PtS2O8 [P2_1/c, monoclinic] was studied in r2SCAN+rVV10, where its E_hull equals 55 meV/atom, its E_coh equals 4.20 eV/atom, its crystal density equals 4.50 g/cm3 and its formation energy with SOC equals -1.019 eV/atom.

Within r2SCAN, RhCa2Sr [Pnma, orthorhombic] is found to have an E_hull of 34 meV/atom, an E_coh of 3.10 eV/atom and a crystal density of 3.56 g/cm3.

Within r2SCAN+U, K4TlPu3O12 [I4/m] is found to have an E_hull of 62 meV/atom and a crystal density of 6.52 g/cm3.

C12H8Br2CuN4Se2 [P-1, triclinic] was studied in r2SCAN+rVV10, where its E_hull equals 331 meV/atom, its E_coh equals 4.86 eV/atom and its crystal density equals 2.70 g/cm3.

Within r2SCAN+rVV10, CaTlNaBr6 [P-31c, trigonal] is found to have an E_hull of 16 meV/atom, an E_coh of 3.03 eV/atom, a crystal density of 4.39 g/cm3 and a formation energy with SOC of -1.396 eV/atom.

Rb2BaCd2Se4 [C2/m] was studied in r2SCAN+rVV10, where its E_hull equals 17 meV/atom, its E_coh equals 3.28 eV/atom and its crystal density equals 4.76 g/cm3.

VTlK2Te4 [I-42m, tetragonal] was studied in r2SCAN+rVV10, where its E_hull equals 47 meV/atom, its E_coh equals 3.10 eV/atom, its crystal density equals 4.96 g/cm3 and its formation energy with SOC equals -0.694 eV/atom.

C16H20FeN14S2 [P-1, triclinic] was studied in r2SCAN+rVV10, where its E_hull equals 214 meV/atom, its E_coh equals 4.71 eV/atom and its crystal density equals 1.70 g/cm3.

Within r2SCAN, Tl2Cu3RuF12 [C2/m] is found to have an E_hull of 19 meV/atom, an E_coh of 3.75 eV/atom, a crystal density of 5.44 g/cm3 and a formation energy with SOC of -1.909 eV/atom.

BiTbBr6 [C2, monoclinic] was studied in r2SCAN+rVV10 (remark: 4f levels left out), where its E_hull equals 7 meV/atom, its crystal density equals 5.03 g/cm3 and its formation energy with SOC equals -1.428 eV/atom.

NiCu2TeO6 [I2_12_12_1, orthorhombic] was studied in r2SCAN+U, where its E_hull equals 15 meV/atom, its crystal density equals 6.24 g/cm3 and its formation energy with SOC equals -1.048 eV/atom.

Within r2SCAN, Ca2Ru2O7 [Fd-3m] is found to have an E_hull of 9 meV/atom, an E_coh of 5.31 eV/atom and a crystal density of 4.94 g/cm3.

Fe3CrV2P6O24 [P1, triclinic] was studied in r2SCAN+U, where its E_hull equals 39 meV/atom and its crystal density equals 3.48 g/cm3.

C4H14Br4N2Pd [P2_1/c, monoclinic] was studied in r2SCAN+rVV10, where its E_hull equals 40 meV/atom, its E_coh equals 3.71 eV/atom and its crystal density equals 3.06 g/cm3.

Mn3F8 [Cc, monoclinic] was studied in r2SCAN+U+rVV10, where its E_hull equals 99 meV/atom and its crystal density equals 3.66 g/cm3.

C12H12N4S2 [P-1, triclinic] was studied in r2SCAN+rVV10, where its E_hull equals 189 meV/atom, its E_coh equals 4.89 eV/atom and its crystal density equals 1.51 g/cm3.

Within r2SCAN+rVV10, TlCs2P [Imm2, orthorhombic] is found to have an E_hull of 60 meV/atom, an E_coh of 2.22 eV/atom, a crystal density of 4.96 g/cm3 and a formation energy with SOC of -0.364 eV/atom.

RhLiCs2Br6 [P-3m1, trigonal] was studied in r2SCAN+rVV10, where its E_hull equals 0.0 meV/atom, its E_coh equals 3.24 eV/atom and its crystal density equals 4.71 g/cm3.

TiPuBaO6 [P-31c, trigonal] was studied in r2SCAN, where its E_hull equals 79 meV/atom, its E_coh equals 6.05 eV/atom, its crystal density equals 6.05 g/cm3 and its formation energy with SOC equals -3.095 eV/atom.

Within r2SCAN, Ba3Te2O9 [R-3c, rhombohedral] is found to have an E_hull of 7 meV/atom, an E_coh of 4.74 eV/atom, a crystal density of 6.30 g/cm3 and a formation energy with SOC of -2.140 eV/atom.

Within r2SCAN, MgSrP2O7 [P2_1/c, monoclinic] is found to have an E_hull of 0.0 meV/atom, an E_coh of 5.65 eV/atom and a crystal density of 3.39 g/cm3.

Within r2SCAN+U+rVV10, Ag2MnCl6 [R-3] is found to have an E_hull of 47 meV/atom and a crystal density of 4.11 g/cm3.

Experiment gives FeSbO4 (rutile, P42/mnm) a density of 6 g/cm³ (powder). FeSbO4 [Cmmm, orthorhombic] was studied in r2SCAN+U, where its E_hull equals 0.0 meV/atom, its crystal density equals 6.01 g/cm3 and its formation energy with SOC equals -1.682 eV/atom.

Within r2SCAN+rVV10, InKFr2Cl6 [Fm-3m, cubic] is found to have an E_hull of 0.0 meV/atom, a crystal density of 4.16 g/cm3 and a formation energy with SOC of -2.040 eV/atom.

Ba3TeS2 [Immm, orthorhombic] was studied in r2SCAN+rVV10, where its E_hull equals 45 meV/atom, its E_coh equals 4.85 eV/atom, its crystal density equals 4.63 g/cm3 and its formation energy with SOC equals -2.290 eV/atom.

Within r2SCAN+rVV10, Ta4GaTe6Se2 [Imm2, orthorhombic] is found to have an E_hull of 0.0 meV/atom, an E_coh of 4.94 eV/atom, a crystal density of 8.53 g/cm3 and a formation energy with SOC of -0.559 eV/atom.

Within r2SCAN, Zn2PbBaF8 [I-4, tetragonal] is found to have an E_hull of 46 meV/atom, an E_coh of 4.19 eV/atom, a crystal density of 5.51 g/cm3 and a formation energy with SOC of -2.921 eV/atom.

TbCe2Cs3S6 [C2/m, monoclinic] was studied in r2SCAN+rVV10 (remark: 4f levels left out), where its E_hull equals 5 meV/atom, its crystal density equals 4.66 g/cm3 and its total magnetization excluding the 4f moments of terbium equals 0.00 μB per formula unit.

Within r2SCAN+rVV10, Pd2RbSe3 [P-3m1, trigonal] is found to have an E_hull of 8 meV/atom, an E_coh of 3.65 eV/atom and a crystal density of 5.64 g/cm3.

Within r2SCAN+U, SrAgPuCl6 [P-31c] is found to have an E_hull of 67 meV/atom and a crystal density of 4.11 g/cm3.

MgTbKBr6 [P-31c, trigonal] was studied in r2SCAN+rVV10 (remark: 4f levels left out), where its E_hull equals 28 meV/atom and its crystal density equals 3.89 g/cm3.

Experiment gives Cu(NO3)2·6H2O (P-1) a density of 2.074 g/cm³. Cu(NO3)2·6H2O [P-1] was studied in r2SCAN+U+rVV10, where its E_hull equals 0.0 meV/atom and its crystal density equals 2.22 g/cm3.